First-principles data

YAg<sub>3</sub>S<sub>3</sub> [R-3, #148] / r2SCAN+SOC / Seebeck coefficient S of the undoped material at 900 K -281 uV/K
SbSe<sub>2</sub> [C2/m, #12] / r2SCAN+SOC (remark: The undoped crystal's own electrons and holes change the coefficient by 10 μV/K or more up to 10¹⁹ per cm³ at 900 K, and the second set's often at heavier doping and lower temperature too. Those values hang on the gap, and on giving electrons and holes the same relaxation time. r2SCAN usually makes a gap too narrow. HSE06 gives these bands a gap of 1.14 eV) / Seebeck coefficient S of the undoped material at 600 K -122 uV/K / Seebeck coefficient S of the undoped material at 900 K -89 uV/K
Cs<sub>2</sub>PdC<sub>2</sub> [P-3m1, #164] / r2SCAN+SOC / thermoelectric power of the undoped crystal parallel to the a axis at 900 K -1110 uV/K / thermoelectric power of the undoped crystal parallel to the c axis at 900 K 130 uV/K
Cu<sub>2</sub>HgGeTeSe<sub>3</sub> [Cm, #8] / r2SCAN+SOC (remark: The undoped crystal's own electrons and holes change the coefficient by 10 μV/K or more up to 10¹⁹ per cm³ at 300 K, up to 10²⁰ at 600 K and up to 10²⁰ at 900 K, and the second set's often at heavier doping and lower temperature too. Those values, of which some even have their sign reversed, hang on the overlap, and on giving electrons and holes the same relaxation time. r2SCAN can close a real gap. HSE06 gives these bands a gap of 0.38 eV) / thermoelectric power of the undoped crystal along its least conducting principal axis at 300 K -19 uV/K / thermoelectric power of the undoped crystal along its least conducting principal axis at 600 K -26 uV/K / thermoelectric power of the undoped crystal along its least conducting principal axis at 900 K -30 uV/K
PtGeSe4 [C2/m] / HSE06+SOC / Seebeck coefficient along the maximum-conductivity direction at zero doping and T = 600 K 618 uV/K / Seebeck coefficient along the maximum-conductivity direction at zero doping and T = 900 K 420 uV/K / intrinsic thermopower along the second most conductive direction at 600 K -195 uV/K / intrinsic thermopower along the second most conductive direction at 900 K -105 uV/K / thermoelectric power of the undoped crystal along its least conducting principal axis at 600 K -279 uV/K / thermoelectric power of the undoped crystal along its least conducting principal axis at 900 K -124 uV/K
RhSnS [P21/c] / HSE06+SOC / Seebeck coefficient along the maximum-conductivity direction at zero doping and T = 300 K 430 uV/K / Seebeck coefficient along the maximum-conductivity direction at zero doping and T = 600 K 230 uV/K / Seebeck coefficient along the maximum-conductivity direction at zero doping and T = 900 K 176 uV/K / intrinsic thermopower along the second most conductive direction at 300 K 711 uV/K / intrinsic thermopower along the second most conductive direction at 600 K 374 uV/K / intrinsic thermopower along the second most conductive direction at 900 K 192 uV/K
Cu<sub>2</sub>ZnSiTe<sub>2</sub>S<sub>2</sub> [C2, #5] / r2SCAN+SOC (remark: The undoped crystal's own electrons and holes change the coefficient by 10 μV/K or more up to 10¹⁸ per cm³ at 900 K, and the second set's often at heavier doping and lower temperature too. Those values hang on the gap, and on giving electrons and holes the same relaxation time. r2SCAN usually makes a gap too narrow. HSE06 gives these bands a gap of 1.66 eV) / Seebeck coefficient S of the undoped material at 600 K -568 uV/K / Seebeck coefficient S of the undoped material at 900 K -387 uV/K
Sb<sub>4</sub>Te<sub>3</sub>Se<sub>3</sub> [Cm, #8] / HSE06+SOC / thermoelectric power of the undoped crystal along its least conducting principal axis at 300 K 59 uV/K / thermoelectric power of the undoped crystal along its least conducting principal axis at 600 K 110 uV/K / thermoelectric power of the undoped crystal along its least conducting principal axis at 900 K 173 uV/K
SnS2 [R-3m] / r2SCAN+SOC / thermoelectric power of the undoped crystal parallel to the a axis at 900 K -794 uV/K / thermoelectric power of the undoped crystal parallel to the c axis at 900 K 478 uV/K
CaBi2PdO6 [R3] / r2SCAN+SOC (remark: The undoped crystal's own electrons and holes change the coefficient by 10 μV/K or more up to 10¹⁸ per cm³ at 900 K, and the second set's often at heavier doping and lower temperature too. Those values hang on the gap, and on giving electrons and holes the same relaxation time. r2SCAN usually makes a gap too narrow. HSE06 gives these bands a gap of 2.23 eV) / Seebeck coefficient S of the undoped material at 600 K -563 uV/K / Seebeck coefficient S of the undoped material at 900 K -453 uV/K
AgIn<sub>3</sub>Se<sub>5</sub> [P1, #1] / HSE06+SOC / Seebeck coefficient S of the undoped material at 900 K -533 uV/K
KCd<sub>4</sub>As<sub>3</sub> [R-3m, #166] / r2SCAN+SOC (remark: The undoped crystal's own electrons and holes change the coefficient by 10 μV/K or more up to 10¹⁹ per cm³ at 300 K, up to 10²⁰ at 600 K and up to 10²⁰ at 900 K, and the second set's often at heavier doping and lower temperature too. Those values, of which some even have their sign reversed, hang on the gap, and on giving electrons and holes the same relaxation time. r2SCAN usually makes a gap too narrow) / Seebeck coefficient S of the undoped material at 300 K -103 uV/K / Seebeck coefficient S of the undoped material at 600 K -84 uV/K / Seebeck coefficient S of the undoped material at 900 K -73 uV/K
AuGeAs [C2, #5] / r2SCAN+SOC (remark: The undoped crystal's own electrons and holes change the coefficient by 10 μV/K or more up to 10¹⁹ per cm³ at 600 K and up to 10²⁰ at 900 K, and the second set's often at heavier doping and lower temperature too. Those values hang on the gap, and on giving electrons and holes the same relaxation time. r2SCAN usually makes a gap too narrow. HSE06 gives these bands a gap of 0.46 eV) / Seebeck coefficient along the maximum-conductivity direction at zero doping and T = 300 K 129 uV/K / Seebeck coefficient along the maximum-conductivity direction at zero doping and T = 600 K 114 uV/K / Seebeck coefficient along the maximum-conductivity direction at zero doping and T = 900 K 88 uV/K / intrinsic thermopower along the second most conductive direction at 300 K -359 uV/K / intrinsic thermopower along the second most conductive direction at 600 K -170 uV/K / intrinsic thermopower along the second most conductive direction at 900 K -75 uV/K
zirconium diarsenide [Pnma, #62] / r2SCAN+SOC (remark: The undoped crystal's own electrons and holes change the coefficient by 10 μV/K or more up to 10²⁰ per cm³ at 300 K, up to 10²¹ at 600 K and up to 10²¹ at 900 K, and the second set's often at heavier doping and lower temperature too. Those values, of which some even have their sign reversed, hang on the overlap, and on giving electrons and holes the same relaxation time. r2SCAN can close a real gap. HSE06 gives these bands no gap) / thermoelectric power of the undoped crystal parallel to the a axis at 300 K -35 uV/K / thermoelectric power of the undoped crystal parallel to the a axis at 600 K -49 uV/K / thermoelectric power of the undoped crystal parallel to the a axis at 900 K -49 uV/K / intrinsic S<sub>bb</sub>(300 K) 9 uV/K / intrinsic S<sub>bb</sub>(600 K) 18 uV/K / intrinsic S<sub>bb</sub>(900 K) 21 uV/K
AgCdInSe<sub>3</sub> [Cm, #8] / HSE06+SOC / Seebeck coefficient along the maximum-conductivity direction at zero doping and T = 600 K -155 uV/K / Seebeck coefficient along the maximum-conductivity direction at zero doping and T = 900 K -93 uV/K / intrinsic thermopower along the second most conductive direction at 600 K -506 uV/K / intrinsic thermopower along the second most conductive direction at 900 K -348 uV/K / thermoelectric power of the undoped crystal along its least conducting principal axis at 600 K -638 uV/K / thermoelectric power of the undoped crystal along its least conducting principal axis at 900 K -442 uV/K
BaCaMgBi<sub>2</sub> [Cmc2<sub>1</sub>, #36] / r2SCAN+SOC (remark: The undoped crystal's own electrons and holes change the coefficient by 10 μV/K or more up to 10¹⁸ per cm³ at 300 K, up to 10¹⁹ at 600 K and up to 10²⁰ at 900 K, and the second set's often at heavier doping and lower temperature too. Those values, of which some even have their sign reversed, hang on the gap, and on giving electrons and holes the same relaxation time. r2SCAN usually makes a gap too narrow. HSE06 gives these bands a gap of 0.11 eV) / thermoelectric power of the undoped crystal parallel to the a axis at 300 K -204 uV/K / thermoelectric power of the undoped crystal parallel to the a axis at 600 K -170 uV/K / thermoelectric power of the undoped crystal parallel to the a axis at 900 K -150 uV/K / intrinsic S<sub>bb</sub>(300 K) 88 uV/K / intrinsic S<sub>bb</sub>(600 K) 67 uV/K / intrinsic S<sub>bb</sub>(900 K) 68 uV/K
CdZnTe<sub>2</sub> [Cm, #8] / r2SCAN+SOC / Seebeck coefficient along the maximum-conductivity direction at zero doping and T = 600 K -627 uV/K / Seebeck coefficient along the maximum-conductivity direction at zero doping and T = 900 K -413 uV/K / intrinsic thermopower along the second most conductive direction at 600 K -697 uV/K / intrinsic thermopower along the second most conductive direction at 900 K -450 uV/K / thermoelectric power of the undoped crystal along its least conducting principal axis at 600 K -704 uV/K / thermoelectric power of the undoped crystal along its least conducting principal axis at 900 K -444 uV/K
Bi<sub>2</sub>Ge<sub>2</sub>Se<sub>5</sub> [P-3m1, #164] / r2SCAN+SOC (remark: The undoped crystal's own electrons and holes change the coefficient by 10 μV/K or more up to 10¹⁹ per cm³ at 600 K and up to 10²⁰ at 900 K, and the second set's often at heavier doping and lower temperature too. Those values hang on the gap, and on giving electrons and holes the same relaxation time. r2SCAN usually makes a gap too narrow. HSE06 gives these bands a gap of 0.39 eV) / Seebeck coefficient S of the undoped material at 600 K 97 uV/K / Seebeck coefficient S of the undoped material at 900 K 74 uV/K
CaAu<sub>2</sub>SnSe<sub>4</sub> [I222, #23] / r2SCAN+SOC / Seebeck coefficient S of the undoped material at 900 K 9 uV/K
RbZn<sub>4</sub>P<sub>3</sub> [P4/mmm, #123] / HSE06+SOC / thermoelectric power of the undoped crystal parallel to the a axis at 600 K -390 uV/K / thermoelectric power of the undoped crystal parallel to the a axis at 900 K -266 uV/K / thermoelectric power of the undoped crystal parallel to the c axis at 900 K 748 uV/K
ZrGeTe<sub>3</sub>Se [Cmc2<sub>1</sub>, #36] / r2SCAN+SOC (remark: The undoped crystal's own electrons and holes change the coefficient by 10 μV/K or more up to 10¹⁸ per cm³ at 600 K and up to 10¹⁹ at 900 K, and the second set's often at heavier doping and lower temperature too. Those values hang on the gap, and on giving electrons and holes the same relaxation time. r2SCAN usually makes a gap too narrow. HSE06 gives these bands a gap of 0.84 eV) / thermoelectric power of the undoped crystal parallel to the c axis at 300 K 85 uV/K / thermoelectric power of the undoped crystal parallel to the c axis at 600 K 58 uV/K / thermoelectric power of the undoped crystal parallel to the c axis at 900 K 41 uV/K
Sr3In2P4 [Pnnm] / HSE06+SOC / thermoelectric power of the undoped crystal parallel to the a axis at 900 K -110 uV/K / thermoelectric power of the undoped crystal parallel to the c axis at 900 K -476 uV/K
cadmium oxyorthosilicate [P4/nmm, #129] / r2SCAN+SOC / Seebeck coefficient S of the undoped material at 900 K -649 uV/K
CuCoZrS<sub>4</sub> [Imma, #74] / r2SCAN+SOC (remark: The undoped crystal's own electrons and holes change the coefficient by 10 μV/K or more up to 10¹⁸ per cm³ at 300 K, up to 10²⁰ at 600 K and up to 10²⁰ at 900 K, and the second set's often at heavier doping and lower temperature too. Those values, of which some even have their sign reversed, hang on the gap, and on giving electrons and holes the same relaxation time. r2SCAN usually makes a gap too narrow) / thermoelectric power of the undoped crystal parallel to the c axis at 300 K -158 uV/K / thermoelectric power of the undoped crystal parallel to the c axis at 600 K -93 uV/K / thermoelectric power of the undoped crystal parallel to the c axis at 900 K -63 uV/K
Ba<sub>3</sub>ThSe<sub>7</sub> [Imm2, #44] / HSE06+SOC / thermoelectric power of the undoped crystal parallel to the a axis at 900 K -1006 uV/K / intrinsic S<sub>bb</sub>(900 K) 1155 uV/K / thermoelectric power of the undoped crystal parallel to the c axis at 900 K -801 uV/K
TlMo3Te3 [P63/m] / HSE06+SOC / thermoelectric power of the undoped crystal parallel to the a axis at 300 K -6 uV/K / thermoelectric power of the undoped crystal parallel to the a axis at 600 K -18 uV/K / thermoelectric power of the undoped crystal parallel to the a axis at 900 K -34 uV/K / thermoelectric power of the undoped crystal parallel to the c axis at 300 K 26 uV/K / thermoelectric power of the undoped crystal parallel to the c axis at 600 K 8 uV/K / thermoelectric power of the undoped crystal parallel to the c axis at 900 K 1 uV/K
zinc diarsenide [P2<sub>1</sub>/c, #14] / HSE06+SOC / Seebeck coefficient S of the undoped material at 600 K -169 uV/K / Seebeck coefficient S of the undoped material at 900 K -93 uV/K
La<sub>3</sub>Si<sub>3</sub>Cl<sub>2</sub> [C2/m, #12] / HSE06+SOC / thermoelectric power of the undoped crystal along its least conducting principal axis at 300 K 16 uV/K / thermoelectric power of the undoped crystal along its least conducting principal axis at 600 K 17 uV/K / thermoelectric power of the undoped crystal along its least conducting principal axis at 900 K 10 uV/K
RbCu<sub>3</sub>S<sub>2</sub> [C2/m, #12] / HSE06+SOC / Seebeck coefficient along the maximum-conductivity direction at zero doping and T = 900 K 195 uV/K / intrinsic thermopower along the second most conductive direction at 900 K -907 uV/K / thermoelectric power of the undoped crystal along its least conducting principal axis at 900 K -796 uV/K
Cu<sub>2</sub>InAlSe<sub>2</sub>S<sub>2</sub> [C2, #5] / r2SCAN+SOC (remark: The undoped crystal's own electrons and holes change the coefficient by 10 μV/K or more up to 10¹⁸ per cm³ at 900 K, and the second set's often at heavier doping and lower temperature too. Those values hang on the gap, and on giving electrons and holes the same relaxation time. r2SCAN usually makes a gap too narrow. HSE06 gives these bands a gap of 1.71 eV) / Seebeck coefficient along the maximum-conductivity direction at zero doping and T = 600 K -590 uV/K / Seebeck coefficient along the maximum-conductivity direction at zero doping and T = 900 K -393 uV/K / intrinsic thermopower along the second most conductive direction at 600 K -600 uV/K / intrinsic thermopower along the second most conductive direction at 900 K -401 uV/K / thermoelectric power of the undoped crystal along its least conducting principal axis at 600 K -547 uV/K / thermoelectric power of the undoped crystal along its least conducting principal axis at 900 K -366 uV/K
AgSn<sub>2</sub>As<sub>3</sub> [Cc, #9] / r2SCAN+SOC (remark: The undoped crystal's own electrons and holes change the coefficient by 10 μV/K or more up to 10¹⁹ per cm³ at 300 K, up to 10²⁰ at 600 K and up to 10²⁰ at 900 K, and the second set's often at heavier doping and lower temperature too. Those values, of which some even have their sign reversed, hang on the overlap, and on giving electrons and holes the same relaxation time. r2SCAN can close a real gap. HSE06 gives these bands a gap of 0.04 eV) / Seebeck coefficient S of the undoped material at 300 K 15 uV/K / Seebeck coefficient S of the undoped material at 600 K -26 uV/K / Seebeck coefficient S of the undoped material at 900 K -51 uV/K
PbSe<sub>3</sub> [P2<sub>1</sub>/m, #11] / r2SCAN+SOC (remark: The undoped crystal's own electrons and holes change the coefficient by 10 μV/K or more up to 10¹⁸ per cm³ at 300 K, up to 10¹⁹ at 600 K and up to 10²⁰ at 900 K, and the second set's often at heavier doping and lower temperature too. Those values hang on the gap, and on giving electrons and holes the same relaxation time. r2SCAN usually makes a gap too narrow. HSE06 gives these bands a gap of 0.39 eV) / Seebeck coefficient along the maximum-conductivity direction at zero doping and T = 300 K 444 uV/K / Seebeck coefficient along the maximum-conductivity direction at zero doping and T = 600 K 375 uV/K / Seebeck coefficient along the maximum-conductivity direction at zero doping and T = 900 K 322 uV/K / intrinsic thermopower along the second most conductive direction at 300 K -300 uV/K / intrinsic thermopower along the second most conductive direction at 600 K -204 uV/K / intrinsic thermopower along the second most conductive direction at 900 K -170 uV/K